Calculations on a Cr substitutional on Zn in CdHg2S4Zn (I-42m) (Δμ at the growth limit of lowest defect ΔH_f) with r2SCAN with HSE06 band edges (remark: further charges may be stable) yield a formation energy with Fermi level in mid gap of 0.89 eV. Calculations on interstitial H in TbTaO4 (C2/c) with HSE06 hybrid DFT (remark: 4f levels left out) yield a transition level above valence band (+1/-1) of 4.13 eV and a transition level below conduction band (+1/-1) of 1.58 eV. With r2SCAN meta-GGA, we obtain for IrSc6Te2 (P-62m) a field gradient Vzz (Te) of -8.08 ×10²¹ V/m² and a field gradient's asymmetry (Te) of 0.00. Calculations on Mn6RuRh (P4/mmm) with r2SCAN meta-GGA yield a unscreened plasma energy of free electrons of 3.91 eV, a least unscreened plasma energy over polarisations of 3.16 eV, a lowest plasmon of 11.60 eV, a sunlight absorbed by an opaque piece of 42 %, a daylight through a 10 nm film of 17 % and a width of hyperbolic range of 0.00 eV. Calculations on AuGaZr2 (I4/mmm) with r2SCAN meta-GGA yield a volume of 19.1 Å³ per atom. With r2SCAN meta-GGA, we obtain for AgCa5Mg4 (P4/mmm) a volume of 29.9 Å³ per atom. Calculations on Ag2Mg5Ni (Pbam) with r2SCAN meta-GGA yield a states at the Fermi level of 0.37 per eV per atom. With r2SCAN meta-GGA, we obtain for Ca2Ni4AlP3 (P-4m2) a width of hyperbolic range of 0.00 eV and a mean interband ε2 from 800 to 2500 nm of 23. With HSE06 hybrid DFT, we obtain for NaSr2AcTe3Se (Pm) a highest zone-centre vibration of the computed cell of 156.5 cm⁻¹ and an energy of mixing from NaSr2AcTe4 and NaSr2AcSe4 in the P2/m structure of 4.959 meV/atom. Calculations on As2Mn2Yb (P-3m1) with r2SCAN meta-GGA yield a reflectance (450 nm) of 37 %, a reflectance (550 nm) of 37 %, a reflectance (633 nm) of 34 % and a reflectance (650 nm) of 34 %. Calculations on BaCa3Se4 (Imma) with HSE06 hybrid DFT yield a volume of 29.1 Å³ per atom. With vdW-DF-cx, we obtain for BaGa (R-3m) a barrier to sliding of 0.51 meV/Å² and a barrier to sliding, at the harder gap if there are two of 0.51 meV/Å². Calculations on PtTa (Pmma) with TM yield a density of states within about 0.2 eV of the Fermi level of 0.790 states/eV per atom and a mean Fermi velocity of 3.966 10⁵ m/s. Calculations on CeO6PuSr2 (P21/c) with r2SCAN+U yield a magnetic moment of 0.40 μB per atom. With r2SCAN meta-GGA, we obtain for α-AlH4K a mean Bader charge (K) of 0.85 e, a mean Bader charge (Al) of 2.28 e and a mean Bader charge (H) of -0.78 e. With GFN1-xTB (tight binding), we obtain for Co2Ni3Si10 (Immm) (+2.4% biaxial strain parallel to (001), zero out-of-plane strain) an energy relative to the unstrained cell of 12.39 meV/atom and a mean in-plane stress, positive in tension of 5.329 GPa. With r2SCAN+SOC, we obtain for holes in C6H18O8P2Zn (C2/c) a highest power factor over relaxation time (300 K) of 21 ×10¹⁰ W/(m K² s), a highest power factor over relaxation time (600 K) of 22 ×10¹⁰ W/(m K² s) and a highest power factor over relaxation time (900 K) of 22 ×10¹⁰ W/(m K² s). Calculations on C3CdKN3O3 (Pnma) with r2SCAN meta-GGA yield an electrons per atom (filled shells, O 2p) of 4.6, a band centre from the valence band top (filled shells, O 2p) of -4.02 eV, an electrons per atom (filled shells, N 2p) of 4.0 and a band centre from the valence band top (filled shells, N 2p) of -2.43 eV. Calculations on Ir5Ti4V (Pmmm) with r2SCAN meta-GGA yield a field gradient Vzz (V) of -1.19 ×10²¹ V/m², a field gradient's asymmetry (V) of 0.94, a quadrupole coupling size (V) of 1.50 MHz and a highest NQR line (V) of 0.291 MHz. With r2SCAN+rVV10, we obtain for As2NSr6 (P21/c) a field gradient Vzz (As) of -5.96 ×10²¹ V/m², a field gradient's asymmetry (As) of 0.72, a quadrupole coupling size (As) of 44.9 MHz, a highest NQR line (As) of 24.3 MHz, a field gradient Vzz (N) of -1.40 ×10²¹ V/m² and a field gradient's asymmetry (N) of 0.74. With r2SCAN meta-GGA, we obtain for Mg2P3Sr2 (C2/m) an electron density of states mass of 0.92 m_e, an effective density of conduction states at 300 K of 2.2e+19 per cm³, a distance to the next conduction band of 0.59 eV, a hole mass of 0.70 m_e, a hole density of states mass of 1.2 m_e and an effective density of valence states at 300 K of 3.1e+19 per cm³. With r2SCAN meta-GGA, we obtain for MgRu4Sc5 (P4/mmm) a mean Bader charge (Sc) of 1.43 e, a mean Bader charge (Mg) of -0.05 e and a mean Bader charge (Ru) of -1.78 e. Calculations on AsBa2PPd6 (R-3m) with r2SCAN meta-GGA yield a states at the Fermi level per eV per atom of its element (Ba 5d) of 0.31, a states at the Fermi level per eV per atom of its element (Pd 4d) of 0.39, a states at the Fermi level per eV per atom of its element (As 4s) of 0.028, a states at the Fermi level per eV per atom of its element (As 4p) of 0.91 and a states at the Fermi level per eV per atom of its element (P 3p) of 0.39. With r2SCAN meta-GGA, we obtain for Y6Mg23Ru (Fm-3m) an absorption of a small sphere in water (400 to 700 nm) of 15 μm²/μm³ and an absorption of a small sphere in water (700 to 1350 nm) of 3.2 μm²/μm³.